Calculated properties

Mg3B2N4 in C222, Li on Mg's site; r2SCAN, against HSE06's band edges; E<sub>A</sub> − E<sub>V</sub> 1.52 eV; deepest defect transition level, from the nearer of the VBM and CBM 1.52 eV
DyAl2PBr6 in Ccce; r2SCAN+rVV10; formation energy -1.36 eV/atom
tetragonal Bi<sub>2</sub>Sc<sub>2</sub>Sr<sub>2</sub>As in I4/mmm; r2SCAN+rVV10; formation energy -1.09 eV/atom
orthorhombic IrZr<sub>6</sub>C<sub>4</sub> in Cmcm; r2SCAN; reflectance at 450 nm 42 %; reflectance at 550 nm 42 %; reflectance at 633 nm 47 %; reflectance at 650 nm 49 %
monoclinic Y<sub>3</sub>CeS<sub>6</sub> in P2<sub>1</sub>/m; r2SCAN shifted to the HSE06 gap; zero-frequency electronic refractive index 2.37; high-frequency dielectric constant 5.62; real part of the complex refractive index at 589 nm 2.47; long-wavelength birefringence 0.027; birefringence at 589 nm 0.026; direct optical absorption onset E<sub>onset</sub> at 1 μm⁻¹ 3.21 eV
tetragonal MgCu<sub>2</sub>SiTe<sub>4</sub> in I-42m, fluorine substitutional on tellurium (F<sub>Te</sub>), in the growth that favours it most; r2SCAN+rVV10 with HSE06 band edges; defect formation energy at mid-gap 2.75 eV
monoclinic PbCs<sub>2</sub>SbH in P2<sub>1</sub>/m; rMS-RPBEl (remark: doubtful: it includes the strain energy of another functional's geometry); formation energy -0.26 eV/atom
sulvanite NbCu<sub>3</sub>Te<sub>4</sub>; r2SCAN+SOC (remark: The undoped crystal's own electrons and holes change the coefficient by 10 μV/K or more up to 10¹⁸ per cm³ at 900 K, and the second set's often at heavier doping and lower temperature too. Those values hang on the gap, and on giving electrons and holes the same relaxation time. r2SCAN usually makes a gap too narrow. HSE06 gives these bands a gap of 1.41 eV); intrinsic electrical conductivity divided by the relaxation time at 600 K 0.00053 ×10¹⁸ per Ω m s; intrinsic electrical conductivity divided by the relaxation time at 900 K 0.024 ×10¹⁸ per Ω m s
NaLiCuF4 in Imma; r2SCAN+U; maximum local spin magnetic moment μ<sub>spin</sub> within a sphere 0.80 μ_B; energy difference E<sub>non</sub>-AM − E<sub>AM</sub> between the most stable non-altermagnetic and altermagnetic orders -0.3 meV per magnetic atom
monoclinic SnPdTe<sub>4</sub> in P2<sub>1</sub>/c; PET-MAD-S 1.6 (machine-learned potential); B<sub>0</sub> 42 GPa
GeSe (100)/Si (111) heterointerface; r2SCAN+rVV10 with HSE06 band edges; band offset VBM(film) − VBM(substrate) 0.0202 eV; band offset CBM(film) − CBM(substrate) 0.236 eV
triclinic CrFeLi<sub>4</sub>O<sub>6</sub> in P1; HSE06; calculated band-gap energy 2.27 eV
trigonal Zr<sub>2</sub>ThO<sub>6</sub> in P-31m; r2SCAN; average volume per atom 14.3 Å³/atom
hexagonal PuCeCl<sub>6</sub> in P-6; HSE06; magnitude of the largest Pu magnetic moment within atomic spheres 4.80 μ_B; magnitude of the largest Ce magnetic moment within atomic spheres 0.99 μ_B
orthorhombic Al<sub>6</sub>PtPd<sub>5</sub> in Immm; r2SCAN; B<sub>0</sub> 176 GPa
trigonal KSiBO<sub>4</sub> in P31c; r2SCAN; m<sub>e</sub>* in the ab plane 0.53 m₀; m<sub>e</sub>*[001] 0.55 m₀
trigonal ScHf<sub>3</sub>P<sub>4</sub> in P3m1; PBEsol; average volume per atom 17.8 Å³/atom
cubic Ga<sub>2</sub>Nb<sub>4</sub>C in Fd-3m; r2SCAN; elastic constant C<sub>11</sub> 381 GPa; elastic constant C<sub>12</sub> 116 GPa; elastic constant C<sub>44</sub> 98.2 GPa
monoclinic Ag<sub>2</sub>PO<sub>3</sub>F in C2/c, self-trapped hole polaron; r2SCAN; energy gain of the trapped state over the delocalized state 0.93 eV; energy level above the valence band maximum 1.79 eV; strain energy of the distorted lattice 0.86 eV; barrier height for site-to-site hopping 0.20 eV
tetragonal SnBe<sub>2</sub>GeP<sub>4</sub> in I-4; r2SCAN (remark: signs depend on the cell's orientation); ionic Pockels tensor component r<sub>63</sub>^ion 0.07 pm/V; ionic Pockels tensor component r<sub>41</sub>^ion 0.40 pm/V; ionic Pockels tensor component r<sub>51</sub>^ion -0.01 pm/V; ionic Pockels tensor component r<sub>13</sub>^ion -0.09 pm/V
orthorhombic CuP<sub>4</sub>S<sub>3</sub>I in Cmce; r2SCAN+rVV10 shifted to the HSE06 gap; calculated offset of the absorption onset above the band gap 0.35 eV; direct optical absorption onset E<sub>onset</sub> at 10 μm⁻¹ 3.42 eV; direct-transition absorption coefficient α(589 nm) 0.00 per μm; ideal solar conversion efficiency of a 0.5 micron thick PV cell without phonon-assisted absorption 7.6 %
tetragonal CrLuO<sub>4</sub> in I4<sub>1</sub>22; r2SCAN+U; average Bader volume of Lu 11.4 Å3; average Bader volume of Cr 7.5 Å3; average Bader volume of O 14.2 Å3
tetragonal Pr<sub>2</sub>O<sub>2</sub>Te(102) in I4/mmm; r2SCAN; E<sub>surf</sub> 0.83 J/m^2
Ba6PtAg3 in P21/c; r2SCAN; density of states at the Fermi level 0.66 per eV per atom
tetragonal SnHg<sub>2</sub>CdTe<sub>4</sub> in I-4; rev-vdW-DF2; average volume per atom 39.5 Å³/atom
trigonal PuAlPbO<sub>6</sub> in P-31c; r2SCAN; spacing between the uppermost valence band and the next one of like spin 0.07 eV
trigonal NaCs<sub>2</sub>At<sub>3</sub> in P-3m1; r2SCAN; average volume per atom 53.1 Å³/atom
Pr5Sn4 in Pnma; r2SCAN; non-4f contribution to the total magnetic moment 0.63 μB per formula unit; magnetization excluding 4f moments 0.025 T; percent spin polarization at the Fermi level excluding 4f moments -27
Na3AsS3 in P213, interstitial S, in the growth that favours it most; r2SCAN with HSE06 band edges (remark: further charges may be stable); formation energy at the VBM for charge state +2 0.02 eV; formation energy at the VBM for charge state +1 0.38 eV; formation energy at the VBM for charge state 0 0.90 eV; formation energy at the VBM for charge state -2 6.23 eV
monoclinic Ga<sub>2</sub>AlBSb<sub>3</sub>As in Pm; r2SCAN; formation energy -0.06 eV/atom
Li2Ag4Mg3Cd3F18 in P4/mbm; HSE06; calculated smallest direct band-gap energy E<sub>g</sub>,dir 3.50 eV
hexagonal Sc<sub>2</sub>Ba<sub>3</sub>TeO<sub>9</sub> in P6<sub>3</sub>mc; r2SCAN; valence-band separation E<sub>v1</sub> − E<sub>v2</sub> 0.00 eV